Task: estimate the r2SCAN result for SrPd$_{4}$Bi (F$\bar{4}$3m).
Answer: mean Bader basin volume (Sr) 16.6 Å³, mean Bader basin volume (Pd) 18.7 Å³ and mean Bader basin volume (Bi) 25.2 Å³

Q: What does r2SCAN give for MoCoAs$_{2}$ (P6$_{3}$/mmc)?
A: The log moment slope with log volume is 17.0 and the hydrostatic bulk modulus is 170 GPa.

Task: estimate the r2SCAN result for La3WN5 (I4/mcm) (remark: has imaginary modes; without LO-TO splitting).
Answer: highest zone-center phonon 946 cm-1

Q: What does r2SCAN+U give for SrFe2O5 (Pmc21)?
A: The density is 4.05 g/cm³ and the states at Fermi level is 0.193 per eV per atom.

Q: What does r2SCAN give for HfTi$_{2}$Ta (P4/mmm)?
A: The states at the Fermi level per eV per atom of its element (Hf 5d) is 0.66, the states at the Fermi level per eV per atom of its element (Ti 3d) is 0.84 and the states at the Fermi level per eV per atom of its element (Ta 5d) is 0.40.

Task: estimate the r2SCAN result for rhombohedral BaBiO3 (R-3) (+2.25% biaxial strain in the (11-20) plane) (remark: doubtful: the cells may differ in a second way, such as a distortion that only some of them made, so their differences needn't come from the stated change).
Answer: calculated smallest direct gap 1.261 eV

Task: estimate the r2SCAN result for Pt$_{5}$GeSb (P4/mmm).
Answer: bulk modulus 197 GPa

Task: estimate the PBEsol result for a Zn-for-Mo substitution (Zn$_{Mo}$) in A15 Mo$_{3}$Ge (1/24 substitution).
Answer: substitution energy 1.6 eV

Task: estimate the r2SCAN result for Ti$_{5}$CrGa$_{2}$ (P$\bar{4}$m2).
Answer: quadrupole coupling size (Ga) 9.33 MHz and highest NQR line (Ga) 5.11 MHz

Task: estimate the r2SCAN+rVV10 result for Cs3LaY2S6 (C2/m).
Answer: nearest neighbours (Y–S) 2.78 Å, nearest neighbours (La–S) 2.89 Å and nearest neighbours (Cs–S) 3.42 Å

Q: What does HSE06 give for Zn substituting for Si in FeSi (Pm-3m) (1 in 16) (remark: doubtful: it includes the strain energy of another functional's geometry)?
A: The substitution energy is 0.7 eV.

Q: What does r2SCAN+rVV10 give for ScIn3S6 (P3m1)?
A: The magnetic moment is 0.0 μB/atom.